First-principles data

r2SCAN+rVV10 with HSE06 band edges predicts that Pnma Sb2Se3(100) on Fm-3m Li2S(110) has a valence offset (film less substrate) of 0.91 eV and a conduction offset (film less substrate) of -2.07 eV. r2SCAN meta-GGA predicts that S on the O site (SO) (site 1 of 3) in ScAg<sub>3</sub>As<sub>2</sub>O<sub>8</sub> in C2/m, no. 12 (1 in 16) has a substitution energy of 2.81 eV. HSE06 hybrid DFT gives N on O's site next to a vacancy of Y in cubic Y2O3 in Ia-3 (remark: N_O–v_Y(-4) may not be converged; shallow levels aren't counted) a lowest stable charge of -4 e. r2SCAN+rVV10 with HSE06 band edges gives Sr<sub>2</sub>TbAlSe<sub>5</sub> in Cmc2<sub>1</sub>, no. 36 a p type limit above valence band of 0.56 eV and a n type limit below conduction band of -0.10 eV. r2SCAN+rVV10 shifted to the HSE06 gap gives Rb<sub>2</sub>KAlP<sub>2</sub> in Ibam, no. 72 a refractive index at 589 nm (along a) of 2.94, a refractive index at 589 nm (along b) of 2.74 and a refractive index at 589 nm (along c) of 2.70. r2SCAN meta-GGA gives Ca<sub>2</sub>CuAu<sub>3</sub>Ga<sub>4</sub> in P-4m2, no. 115 an electrons per atom (filled shells, Ga 4p) of 2.6 and a band centre from the Fermi level (filled shells, Ga 4p) of -3.10 eV. r2SCAN+rVV10 predicts that cubic TmAu(100) on tetragonal BaCu<sub>2</sub>O<sub>2</sub>(001) (remark: this method failed a lab check: work of separation) has a work of separation of 3.05 J/m². r2SCAN+rVV10 gives Cs5TaS4Br2 in Amm2 a field gradient Vzz (Ta) of 3.21 ×10²¹ V/m², a field gradient's asymmetry (Ta) of 0.47, a quadrupole coupling size (Ta) of 246 MHz, a highest NQR line (Ta) of 51.5 MHz, a field gradient Vzz (Br) of -3.88 ×10²¹ V/m² and a field gradient's asymmetry (Br) of 0.32. r2SCAN meta-GGA gives Y<sub>3</sub>Ni<sub>8</sub>In in R3m, no. 160 a shear modulus of 51.5 GPa, a Young's modulus of 137 GPa, a Poisson ratio of 0.33, a density of 8.03 g/cm³, a hydrostatic bulk modulus of 135 GPa and a universal anisotropy index of 0.30. HSE06 hybrid DFT predicts that CdZn<sub>2</sub>Be<sub>2</sub>S<sub>5</sub> in P2<sub>1</sub>, no. 4 has a calculated band gap of 3.98 eV. r2SCAN + spin-orbit coupling predicts that electron transport in beta2-Na2ThF6 (remark: The electrons are so heavy that they may hop rather than move in bands, which the calculation assumes) has a Seebeck coefficient at 600 K (doping 1e+18 per cm³) of -851 μV/K, a Seebeck coefficient at 600 K (doping 1e+19 per cm³) of -652 μV/K, a Seebeck coefficient at 600 K (doping 1e+20 per cm³) of -454 μV/K and a Seebeck coefficient at 600 K (doping 1e+21 per cm³) of -253 μV/K. r2SCAN meta-GGA gives Pt<sub>3</sub>CuZn<sub>2</sub> in P4/mmm, no. 123 a states at the Fermi level per eV per atom of its element (Pt 5d) of 0.26, a states at the Fermi level per eV per atom of its element (Cu 3d) of 0.20 and a states at the Fermi level per eV per atom of its element (Zn 3d) of 0.009. GGA-PBEsol predicts that Ga<sub>2</sub>SeS in P2/m, no. 10 (-1% uniaxial strain along [010]) has a hole mass (harmonic mean over directions) of 0.553 m_e, an energy relative to the unstrained cell of 0.607 meV/atom and a uniaxial stress, positive in tension of -0.862 GPa. r2SCAN + spin-orbit coupling predicts that Sn2Se3S in P-1 (remark: The undoped crystal's own electrons and holes change the coefficient by 10 μV/K or more up to 10¹⁸ per cm³ at 600 K and up to 10¹⁹ at 900 K, and the second set's often at heavier doping and lower temperature too. Those values, of which some even have their sign reversed, hang on the gap, and on giving electrons and holes the same relaxation time. r2SCAN usually makes a gap too narrow. HSE06 gives these bands a gap of 1.06 eV) has a undoped Seebeck coefficient with scattering by density of states (600 K) of -615 μV/K and a undoped Seebeck coefficient with scattering by density of states (900 K) of -426 μV/K. r2SCAN meta-GGA predicts that SrYAl in Cmcm, no. 63 has a volume of 35.6 Å³/atom. TM predicts that Mn<sub>6</sub>GaSn<sub>2</sub>Si<sub>3</sub> in Cmmm, no. 65 has a density of states within about 0.4 eV of the Fermi level of 0.787 states/eV per atom, a spin polarisation near the Fermi level of -51.03 % and a largest spin moment on one atom of 1.779 μB. r2SCAN meta-GGA gives K2PbSnO4 in Pmn21 a nearest neighbours (Sn–O) of 1.95 Å, a nearest neighbours (Pb–O) of 2.17 Å and a nearest neighbours (K–O) of 2.65 Å. rev-vdW-DF2 predicts that Mo3WO12 in Cm (remark: doubtful) has a hole mass (harmonic mean over directions) of 1.750 m_e. vdW-DF2 predicts that a (311)-oriented surface of L12 Pt<sub>3</sub>Sn in Pm-3m, no. 221 (4.8 Å film) (remark: doubtful: it includes the strain energy of another functional's geometry) has a surface energy of 0.77 J/m2. r2SCAN meta-GGA predicts that Ba2Gd(BO3)2Cl in P21/m has a magnetic moment of 0.00 μB/atom. r2SCAN meta-GGA predicts that HfZr<sub>2</sub>Pd in P4/mmm, no. 123 has an elastic constant (C11) of 199 GPa, an elastic constant (C12) of 69.7 GPa, an elastic constant (C13) of 108 GPa, an elastic constant (C33) of 133 GPa, an elastic constant (C44) of 72.0 GPa and an elastic constant (C66) of 45.0 GPa. r2SCAN meta-GGA gives LaInAl in Immm, no. 71 a field gradient Vzz (La) of 2.20 ×10²¹ V/m², a field gradient's asymmetry (La) of 0.07, a quadrupole coupling size (La) of 11.0 MHz, a highest NQR line (La) of 2.35 MHz, a field gradient Vzz (In) of -2.47 ×10²¹ V/m² and a field gradient's asymmetry (In) of 0.84. r2SCAN meta-GGA gives Sc<sub>2</sub>MgAu<sub>4</sub>Al in R-3m, no. 166 a shear modulus of 28.5 GPa, a Young's modulus of 79.0 GPa, a Poisson ratio of 0.39, a density of 10.7 g/cm³, a hydrostatic bulk modulus of 116 GPa and a universal anisotropy index of 0.96. GGA-PBEsol gives NbSe in P-6m2 a formation energy of -0.67 eV/atom.